Simulation summary

Compound, Symmetry, Method, ΔEf [eV/atom]
zinc titanium nitride (ZnTiN2), #122, GGA-PBEsol, -0.93